r²SCAN run on Sc2Mo intermetallic (No. 139) finished: volume of the conventional unit cell = 126.1 Å³, number of atoms in the cell = 6
r2SCAN+rVV10 run on Cd5TeSe4 (No. 82) finished: unit cell volume = 590.8 Å³, number of atoms in the cell = 20
GGA-PBE run on IrAl3 (Pm-3n) finished: unit cell volume (8 atoms) = 117.7 Å³, volume per atom = 14.71 Å³
r²SCAN run on RuTeSe (P213) finished: unit cell volume = 239.5 Å³, number of atoms in the cell = 12, volume per atom = 19.96 Å³
GGA-PBEsol run on CsCu2Cl2I (P21/m) finished: unit cell volume (12 atoms) = 332.6 Å³, volume per atom = 27.71 Å³
r²SCAN run on Rb3Li2TiF9 (P-3m1) finished: unit cell volume (15 atoms) = 222.8 Å³, volume per atom = 14.85 Å³
WC run on CsAu3S2 (P-3m1) finished: unit cell volume = 172.2 Å³, number of atoms in the cell = 6
r²SCAN run on AlGaP2 (aluminum gallium phosphide) (No. 8) finished: unit-cell volume = 498.2 Å³, number of atoms in the cell = 24
r2SCAN+SOC run on NbPdCu4 (F-43m) finished: volume of the conventional unit cell (24 atoms) = 309.4 Å³, volume per atom = 12.89 Å³
PET-OMat-S (machine-learned potential) run on HfPd2NiGe2 (P-4m2) finished: conventional cell volume (Z = 1) = 99.05 Å³
GGA-PBEsol run on Au6Sb3Te2Se (Cm) finished: cell volume V (Z = 2) = 543.4 Å³
r²SCAN run on MgPt2Hg (P4/mmm) finished: unit cell volume = 65.76 Å³, number of atoms in the cell = 4
r²SCAN run on Li2RhAl intermetallic (No. 216) finished: conventional cell volume (16 atoms) = 212.0 Å³
PET-MAD-S 1.6 (machine-learned potential) run on HfTi3Si8 (hafnium titanium silicide) (No. 38) finished: unit cell volume = 351.4 Å³, number of atoms in the cell = 24, volume per atom = 14.64 Å³
r²SCAN run on BaRhBi (C2/m) finished: cell volume = 363.7 Å³, number of formula units Z = 4
r²SCAN run on Ba3VN3 (barium vanadium nitride) (No. 176) finished: unit-cell volume = 344.1 Å³, number of formula units Z = 2
PET-OMAD-S (machine-learned potential) run on Na4I3Cl (Pm-3m) finished: cell volume V = 244.8 Å³, number of formula units Z = 1
r²SCAN run on HfRu4Sn3 intermetallic (No. 139) finished: volume of the unit cell (Z = 2) = 262.6 Å³, volume per atom = 16.41 Å³
r²SCAN run on RbF3 (rubidium fluoride) (No. 166) finished: cell volume V (hexagonal axes, Z = 3) = 289.9 Å³, volume per atom = 24.16 Å³
PET-OMAD-S (machine-learned potential) run on wurtzite mercury sulfide finished: volume of the unit cell (4 atoms) = 101.3 Å³
PET-OMAD-S (machine-learned potential) run on In2GaPSb2 (No. 156) finished: cell volume (Z = 1) = 176.2 Å³
r²SCAN run on NaAlAsH (No. 186) finished: cell volume V = 148.7 Å³, number of formula units Z = 2
r²SCAN run on PrBC (No. 19) finished: unit cell volume = 906.6 Å³, number of formula units Z = 20, volume per atom = 15.11 Å³
r²SCAN run on Na2NbO2(AsO4) (C2/c) finished: cell volume V (80 atoms) = 1088 Å³